First-principles data

amorphous 71HfO2–29Sc2O3 (mol%)
functional: r2SCAN+rVV10
remark: a learned potential made the glass
S_vib(300 K): 2.30 k_B per atom
zero-point vibrational energy: 68.2 meV/atom

hexagonal Lu2ZnSe4 in P63mc
functional: r2SCAN+rVV10, harmonic
ratio of upper to lower edge energy of the lowest-energy phonon gap with the r2SCAN meta-GGA (taken as 1 if gapless): 1.04
ZPVE (r²SCAN): 24.7 meV/atom
DFT (r2SCAN) vibrational entropy at T = 298 K: 275.8 J/(mol K)

monoclinic Ni8Zn2Sn in C2/m
functional: DFT (r2SCAN)
E_hull: 46 meV/atom
cohesion energy: 4.04 eV/atom
N(E_F): 0.72 per eV per atom
unenhanced Sommerfeld coefficient γ: 18.8 mJ/(mol K²)
theoretical density: 9.32 g/cm^3
energy of formation including the spin-orbit interaction: -0.095 eV/atom

MgZnO2 in P4/nmm
functional: a learned potential, harmonic, at constant volume, on a structure that the potential relaxed and DFT didn't
constant-volume heat capacity C_V at 298 K (MLIP, harmonic approximation): 78.0 J/(mol K)

tetragonal ZrTi2AuC in P4/mmm
functional: DFT (r2SCAN)
E_hull: 51 meV/atom
cohesion energy: 5.90 eV/atom
N(E_F): 0.40 per eV per atom
unenhanced Sommerfeld coefficient γ: 4.75 mJ/(mol K²)
theoretical density: 8.35 g/cm^3
energy of formation including the spin-orbit interaction: -0.702 eV/atom

orthorhombic RhPdSi2 in Pmc21
functional: DFT (r2SCAN)
E_hull: 0.0 meV/atom
cohesion energy: 5.43 eV/atom
N(E_F): 0.25 per eV per atom
unenhanced Sommerfeld coefficient γ: 2.32 mJ/(mol K²)
theoretical density: 7.74 g/cm^3

tetragonal CuFeSe2 in P-42m
functional: DFT (r2SCAN)
entropy of lattice vibrations at 50 K: 19.6 J/(mol K)
entropy of lattice vibrations at 100 K: 54.4 J/(mol K)
entropy of lattice vibrations at 200 K: 109.2 J/(mol K)
entropy of lattice vibrations at 298 K: 146.0 J/(mol K)
entropy of lattice vibrations at 600 K: 213.6 J/(mol K)
entropy of lattice vibrations at 1000 K: 264.4 J/(mol K)

orthorhombic La2Mg4FeRh in Amm2
functional: DFT (r2SCAN)
E_hull: 122 meV/atom
cohesion energy: 3.29 eV/atom
N(E_F): 0.58 per eV per atom
unenhanced Sommerfeld coefficient γ: 10.88 mJ/(mol K²)
theoretical density: 4.73 g/cm^3

SrAg2IrCl8 in P2/m
functional: r2SCAN+rVV10
E_hull: 41 meV/atom
cohesion energy: 3.42 eV/atom
N(E_F): 0.35 per eV per atom
unenhanced Sommerfeld coefficient γ: 10.1 mJ/(mol K²)
theoretical density: 4.49 g/cm^3
energy of formation including the spin-orbit interaction: -1.227 eV/atom

AgIn2NiBiSb in C2
functional: PBEsol+DMFT
coefficient of the T-linear term in the electronic heat capacity: 7.686 mJ/(mol K²)

rhombohedral Ag3Bi3InSe8 in R-3m
functional: r2SCAN+rVV10
E_hull: 15 meV/atom
cohesion energy: 3.13 eV/atom
N(E_F): 0.28 per eV per atom
unenhanced Sommerfeld coefficient γ: 9.9 mJ/(mol K²)
theoretical density: 7.52 g/cm^3
energy of formation including the spin-orbit interaction: -0.319 eV/atom

monoclinic Sr2Fe2Bi2N in C2/m
functional: PBEsol+DMFT
remark: not the ground state
coefficient of the T-linear term in the electronic heat capacity: 38.822 mJ/(mol K²)

orthorhombic Ti5FeCo6 in Immm
functional: DFT (r2SCAN)
E_hull: 14 meV/atom
cohesion energy: 5.07 eV/atom
N(E_F): 0.49 per eV per atom
unenhanced Sommerfeld coefficient γ: 13.9 mJ/(mol K²)
theoretical density: 6.90 g/cm^3

monoclinic ScBi3Ru2O9 in C2/m
functional: PBEsol+DMFT
coefficient of the T-linear term in the electronic heat capacity: 50.37 mJ/(mol K²)

monoclinic IrPd2Ga8 in C2/m
functional: DFT (r2SCAN)
E_hull: 63 meV/atom
cohesion energy: 3.80 eV/atom
N(E_F): 0.31 per eV per atom
unenhanced Sommerfeld coefficient γ: 8.1 mJ/(mol K²)
theoretical density: 8.86 g/cm^3
energy of formation including the spin-orbit interaction: -0.335 eV/atom

rhombohedral Sc3Ni8Ag in R3m
functional: DFT (r2SCAN)
E_hull: 0.0 meV/atom
cohesion energy: 4.74 eV/atom
N(E_F): 0.73 per eV per atom
unenhanced Sommerfeld coefficient γ: 20.8 mJ/(mol K²)
theoretical density: 7.49 g/cm^3

rhombohedral MgSbF6 in R-3
functional: DFT (r2SCAN)
constant-volume heat capacity (Cv, 50 K): 40.8 J/(mol K)
constant-volume heat capacity (Cv, 100 K): 92.0 J/(mol K)
constant-volume heat capacity (Cv, 200 K): 148.8 J/(mol K)
constant-volume heat capacity (Cv, 298 K): 172.0 J/(mol K)
constant-volume heat capacity (Cv, 600 K): 192.0 J/(mol K)
constant-volume heat capacity (Cv, 1000 K): 196.8 J/(mol K)

TiFe4In in F-43m
functional: PBEsol+DMFT
coefficient of the T-linear term in the electronic heat capacity: 60.06 mJ/(mol K²)

ilmenite-type ZnSnO3 in R-3
functional: DFT (r2SCAN)
constant-volume heat capacity (Cv, 50 K): 15.0 J/(mol K)
constant-volume heat capacity (Cv, 100 K): 40.0 J/(mol K)
constant-volume heat capacity (Cv, 200 K): 77.0 J/(mol K)
constant-volume heat capacity (Cv, 298 K): 97.0 J/(mol K)
constant-volume heat capacity (Cv, 600 K): 116.5 J/(mol K)
constant-volume heat capacity (Cv, 1000 K): 121.5 J/(mol K)

monoclinic Cu2In2SeS3 in C2
functional: DFT (r2SCAN)
entropy of lattice vibrations at 50 K: 40.0 J/(mol K)
entropy of lattice vibrations at 100 K: 104.0 J/(mol K)
entropy of lattice vibrations at 200 K: 207.2 J/(mol K)
entropy of lattice vibrations at 298 K: 278.4 J/(mol K)
entropy of lattice vibrations at 600 K: 412.0 J/(mol K)
entropy of lattice vibrations at 1000 K: 512.8 J/(mol K)

trigonal SrCa2Bi2 in P-3m1
functional: r2SCAN+rVV10
constant-volume heat capacity (Cv, 50 K): 64.0 J/(mol K)
constant-volume heat capacity (Cv, 100 K): 99.5 J/(mol K)
constant-volume heat capacity (Cv, 200 K): 117.0 J/(mol K)
constant-volume heat capacity (Cv, 298 K): 121.0 J/(mol K)
constant-volume heat capacity (Cv, 600 K): 124.0 J/(mol K)
constant-volume heat capacity (Cv, 1000 K): 124.5 J/(mol K)

MgAg6In in Amm2
functional: DFT (r2SCAN)
E_hull: 7 meV/atom
cohesion energy: 2.75 eV/atom
N(E_F): 0.30 per eV per atom
unenhanced Sommerfeld coefficient γ: 5.76 mJ/(mol K²)
theoretical density: 9.13 g/cm^3

LaMgZn17 in R3m
functional: DFT (r2SCAN)
E_hull: 58 meV/atom
cohesion energy: 1.77 eV/atom
N(E_F): 0.22 per eV per atom
unenhanced Sommerfeld coefficient γ: 9.7 mJ/(mol K²)
theoretical density: 7.04 g/cm^3

rhombohedral LaCu3 in R-3m
functional: DFT (r2SCAN)
E_hull: 25 meV/atom
cohesion energy: 4.05 eV/atom
N(E_F): 0.65 per eV per atom
unenhanced Sommerfeld coefficient γ: 6.12 mJ/(mol K²)
theoretical density: 7.34 g/cm^3

orthorhombic LuCN2F in Cmcm
functional: PET-OMAD-S (machine-learned potential)
remark: doubtful: it relaxed to a cell whose proportions differ from the given one's by over 8%
wavenumber of the lowest-lying optical phonon at the Brillouin zone centre (negative if imaginary): 83.76 1/cm
mean coefficient of linear thermal expansion at T = 300 K: 0.821 10⁻⁶/K
overall Grueneisen parameter (T = 300 K): 0.052
C_p at 300 K: 91.00 J/(mol K)
entropy S at T = 298.15 K: 106.20 J/(mol K)

Sr2PdAu3Ge4 in P-4m2
functional: DFT (r2SCAN)
E_hull: 12 meV/atom
cohesion energy: 3.91 eV/atom
N(E_F): 0.45 per eV per atom
unenhanced Sommerfeld coefficient γ: 10.7 mJ/(mol K²)
theoretical density: 9.15 g/cm^3
energy of formation including the spin-orbit interaction: -0.574 eV/atom

tetragonal ScNiAs2 in I4/mmm
functional: DFT (r2SCAN)
E_hull: 140 meV/atom
cohesion energy: 4.41 eV/atom
N(E_F): 0.51 per eV per atom
unenhanced Sommerfeld coefficient γ: 4.76 mJ/(mol K²)
theoretical density: 6.41 g/cm^3

orthorhombic Y2O2Te in Fddd
functional: DFT (r2SCAN)
constant-volume heat capacity (Cv, 50 K): 28.5 J/(mol K)
constant-volume heat capacity (Cv, 100 K): 60.0 J/(mol K)
constant-volume heat capacity (Cv, 200 K): 94.5 J/(mol K)
constant-volume heat capacity (Cv, 298 K): 108.5 J/(mol K)
constant-volume heat capacity (Cv, 600 K): 120.0 J/(mol K)
constant-volume heat capacity (Cv, 1000 K): 123.0 J/(mol K)

monoclinic Fe3CoMn2 in C2/m, under biaxial strain of +0.8% in the (001) plane
functional: PBEsol+DMFT
coefficient of the T-linear term in the electronic heat capacity: 51.840 mJ/(mol K²)

cubic MgPtIn in F-43m
functional: PET-OMAD-S (machine-learned potential)
wavenumber of the lowest-lying optical phonon at the Brillouin zone centre (negative if imaginary): 137.8 1/cm
mean coefficient of linear thermal expansion at T = 300 K: 11.05 10⁻⁶/K
overall Grueneisen parameter (T = 300 K): 1.521
C_p at 300 K: 72.54 J/(mol K)
entropy S at T = 298.15 K: 115.65 J/(mol K)

trigonal Sn2TiS3Te3 in P3m1, with the lattice vectors of Sn2ZrS3Te3
functional: PBEsol+DMFT
coefficient of the T-linear term in the electronic heat capacity: 4.338 mJ/(mol K²)

tetragonal Zr5CuZn4 in P4/mmm
functional: DFT (r2SCAN)
E_hull: 21 meV/atom
cohesion energy: 4.09 eV/atom
N(E_F): 0.67 per eV per atom
unenhanced Sommerfeld coefficient γ: 15.9 mJ/(mol K²)
theoretical density: 7.16 g/cm^3